With r2SCAN with HSE06 band edges, we obtain for Cd-site Li in ordered Cd₀.₁₂₅Zn₀.₈₇₅Se in No. 216 (in the growth that favours it most) a defect formation enthalpy with the Fermi energy at midgap of -0.10 eV.
Calculations on Al₂Cu₂Ga in No. 164 with optB88-vdW yield an electronic DOS in a window of about ±0.2 eV centered on the Fermi energy of 0.326 states/eV per atom.
Calculations on Ba₂F₁₁Ni₂Rb in No. 139 with DFT-HSE06 yield a theoretical direct band gap of 3.35 eV.
Calculations on Ir₂LiNaO₆ in No. 146 with DFT (LDA) yield a theoretical bandgap of 0.0 eV.
Calculations on n-type carriers in AgCuTe₃Ti in No. 12 with r2SCAN + spin-orbit coupling (remark: The undoped crystal's own electrons and holes change the coefficient by 10 μV/K or more up to 10¹⁹ per cm³ at 300 K, up to 10²⁰ at 600 K and up to 10²¹ at 900 K, and the second set's often at heavier doping and lower temperature too. Those values, of which some even have their sign reversed, hang on the gap, and on giving electrons and holes the same relaxation time. r2SCAN usually makes a gap too narrow. HSE06 gives these bands a gap of 0.46 eV) yield a S at carrier concentration 1e+18 cm⁻³ and T = 300 K of 64 μV K⁻¹, a S at carrier concentration 1e+19 cm⁻³ and T = 300 K of -105 μV K⁻¹, a S at carrier concentration 1e+20 cm⁻³ and T = 300 K of -196 μV K⁻¹ and a S at carrier concentration 1e+21 cm⁻³ and T = 300 K of -26 μV K⁻¹.
With DFT-r2SCAN, we obtain for Sc3MnAl3Sn2 in P-62m a formation energy from the elements of -0.5 eV/atom.
With perturbation theory (r2SCAN), we obtain for In₂KSe₃TeTl in No. 5 (temperature: 600, bands: hse06, carriers: electrons, doping: 19) an ε∞ used in AMSET of 7.4.
Calculations on FeMn in R-3m with BEEF-vdW (remark: not the ground state; doubtful) yield a volume of 11 Å³ per atom.
Calculations on Ba4BiAsO in I4mm with HSE06 + spin-orbit coupling yield a σ/τ at zero doping and T = 600 K of 0.0031 ×10¹⁸ per Ω m s and a σ/τ at zero doping and T = 900 K of 0.052 ×10¹⁸ per Ω m s.
With DFT-r2SCAN, we obtain for Sr2Mn2O4Te in Pnma a bulk modulus divided by modulus of rigidity of 1.96, a longitudinal acoustic velocity of 4.93 km/s, a transverse speed of sound of 2.72 km/s, a Debye sound velocity vD of 3.03 km/s, a Debye temperature of 346 K and a κL,min of 0.85 W/(m·K).
With DFT-r2SCAN, we obtain for NbPt₅Ti₆ in No. 10 an electric field gradient Vzz at Nb of -1.48 ×10²¹ V/m², a ηQ(Nb) of 0.28, a Nb quadrupolar coupling magnitude of 11.5 MHz and a highest nuclear quadrupole resonance frequency of niobium of 1.90 MHz.
With r2SCAN+rVV10, we obtain for CrNa₄Sc₃Te₈ in No. 166 a maximum spin moment within an atomic sphere of 3.24 Bohr magnetons.
With PET-OMat-S+D3(BJ) (machine-learned potential), we obtain for HgZn4S5 in I-4 (remark: without LO-TO splitting) an ω_max(Γ) of 329 cm^-1.
Calculations on C₁₆H₂₂Fe₃N₂O₂₀P₄ in No. 2 with r2SCAN+rVV10 yield an electric field gradient Vzz at N of 1.84 ×10²¹ V/m², a ηQ(N) of 0.32, a N quadrupolar coupling magnitude of 0.908 MHz and a highest nuclear quadrupole resonance frequency of nitrogen of 0.753 MHz.
Calculations on AlAuSc in No. 62 with DFT-r2SCAN yield an interband part of Im ε(ω) at a photon energy of 0.5 eV of 47, an interband part of Im ε(ω) at a photon energy of 0.75 eV of 45, an interband part of Im ε(ω) at a photon energy of 1 eV of 29, an interband part of Im ε(ω) at a photon energy of 1.25 eV of 21, an interband part of Im ε(ω) at a photon energy of 1.5 eV of 19 and an interband part of Im ε(ω) at a photon energy of 2 eV of 17.
With DFT-r2SCAN, we obtain for Cr₂Fe₅ in No. 139 a partial DOS of Cr 3d states at EF per eV and Cr atom of 0.45 and a partial DOS of Fe 3d states at EF per eV and Fe atom of 0.48.